Calculated properties

Task: estimate the DFT-r2SCAN result for Au2ZnAl2 (Pmmn, no. 59).
Answer: unit cell volume 172.0 Å³, number of atoms in the cell 10 and volume per atom 17.20 Å³

Q: What does DFT-PBEsol give for alpha-Li3N?
A: The unit cell volume (Z = 1) is 43.32 Å³.